Computed values

Compound & Space group & Case & Method & Remark & Result \\
\hline
Ti2TaC & C2/m & (11-3) surface & r2SCAN meta-GGA & - & surface energy 2.24 J/m² \\
monoclinic CoTlCsCl$_{4}$ & P2$_{1}$/m & - & r²SCAN+U+rVV10 & - & net moment 0.00 μB per atom \\
monoclinic ordered Hf$_{0.5}$Zr$_{0.5}$Se$_{1.5}$Te$_{0.5}$ & C2/m & neutral point defect Hf$_{\mathrm{Zr}}$ (next to 6 Se), 36-atom supercell, elemental reference states & rMS-RPBEl & doubtful: it includes the strain energy of another functional's geometry & defect formation energy 0.12 eV \\
TaNb14Ge & P4/mmm & - & r2SCAN meta-GGA & - & computed band gap 0.00 eV \\
AuNi2Zn & I-4m2 & on the lattice of AuCu2Zn & r2SCAN meta-GGA & - & lowest optical phonon at the zone centre (negative if imaginary) -269.0 cm⁻¹ \\
monoclinic C$_{6}$H$_{9}$N$_{2}$O$_{5}$P & Cc & - & HSE06 hybrid DFT & - & computed least direct gap 4.59 eV; computed band gap with spin-orbit coupling 4.55 eV \\
tetragonal Co$_{3}$Mn$_{4}$ & I4/mmm & - & r2SCAN meta-GGA & - & shear modulus 102 GPa; Young's modulus 254 GPa \\
cubic AgK$_{2}$Sb$_{3}$O$_{9}$ & Pn$\bar{3}$ & point defect F$_{\mathrm{O}}$, Wyckoff position 12f (0.61, 0.25, 0.25), at the chemical potential limit most favorable to the defect & r²SCAN with HSE06 band edges & further charges may be stable & formation energy with Fermi level in mid gap 0.24 eV \\